Simulation summary

We ran r2SCAN+U on CoMn5(PO4)6 (P1) and found that its elastic stiffness constant C45 is -0.1 GPa, its elastic stiffness constant C46 is 11.2 GPa and its elastic stiffness constant C56 is -4.4 GPa.